| Crystal | Space group | Method | Remark | Result |
|---|---|---|---|---|
| NaLaPb2O6 | P4/mmm | r²SCAN | - | unit cell volume (10 atoms) 149.9 Å³ |
| tetragonal NiPt₂Pd | P4/mmm | DFT-LDA | doubtful | unit cell volume (4 atoms) 53.94 Å³ |
| Cu16InB15S32 | P-4 | B3LYP | - | unit cell volume 974.7 Å³; number of formula units Z 1 |
| cubic MgLa₂Al | Fm3̄m | PET-OMAD-S (machine-learned potential) | - | unit cell volume 441.4 Å³; number of atoms in the cell 16; volume per atom 27.59 Å³ |
| orthorhombic YMoN₃ | Ama2 | rSCAN | - | unit cell volume (Z = 4) 291.1 Å³ |
| monoclinic In₃GaN₄ | Pm | MACE-MPA-0+D3(BJ) (machine-learned potential) | - | unit cell volume 116.8 Å³; number of formula units Z 1; volume per atom 14.60 Å³ |
| scheelite-type lithium lutetium fluoride | - | HSEsol | - | unit cell volume (Z = 4) 270.7 Å³ |
| hexagonal Ca₃BPO₃ | P6₃/mmc | r2SCAN+D4 | - | unit cell volume 260.1 Å³; number of atoms in the cell 16 |
| full-Heusler Ni₂TiSn | - | HSE06+D3 | - | unit cell volume (Z = 4) 211.7 Å³ |
| hexagonal MnAu₅ | P6̄2m | HSE | - | unit cell volume 104.5 Å³; number of formula units Z 1 |
| cubic AgCaCoH₆ | F4̄3m | DFT-LDA | - | unit cell volume 287.4 Å³; number of formula units Z 4 |
| rutile-type silica | - | HSE | - | unit cell volume 46.48 Å³; number of atoms in the cell 6 |
| cubic IrPt₃Si₈ | Pm3̄m | r²SCAN | - | unit cell volume 188.6 Å³; number of formula units Z 1 |
| rhombohedral KCoO₂ | R3̄m | r²SCAN | - | unit cell volume (hexagonal axes) 132.4 Å³; number of formula units Z 3 |
| triclinic SeS₅ | P1 | PBE+D3(BJ) | - | unit cell volume 143.5 Å³; number of formula units Z 1 |
| orthorhombic Pt₃Au | Cmmm | HSE | - | unit cell volume (Z = 2) 125.5 Å³ |